Sc6WSb2 (No. 189) by r²SCAN => ΔE_hull 33 meV/atom, E_coh per atom 4.70 eV/atom, density of states at the Fermi level 0.37 per eV per atom, Sommerfeld constant without mass enhancement 7.83 mJ/(mol K²), mass density 5.61 g/cc, ΔE_f with SOC -0.561 eV/atom
Ba3Ga2As4 (C2/m) by r2SCAN+rVV10 => ΔE_hull 61 meV/atom, E_coh per atom 3.80 eV/atom, density of states at the Fermi level 0.05 per eV per atom, Sommerfeld constant without mass enhancement 0.99 mJ/(mol K²), mass density 5.41 g/cc
Cs6CaS4 (No. 186) by r2SCAN+rVV10 => vibrational entropy at 50 K 124 J/(mol K), vibrational entropy at 100 K 256 J/(mol K), vibrational entropy at 200 K 424 J/(mol K), vibrational entropy at 298 K 528 J/(mol K), vibrational entropy at 600 K 717 J/(mol K), vibrational entropy at 1000 K 856 J/(mol K)
SrSn2Te4 (No. 63) by r2SCAN+rVV10 => ΔE_hull 75 meV/atom, E_coh per atom 3.37 eV/atom, density of states at the Fermi level 0.05 per eV per atom, Sommerfeld constant without mass enhancement 0.91 mJ/(mol K²), mass density 5.93 g/cc, ΔE_f with SOC -0.668 eV/atom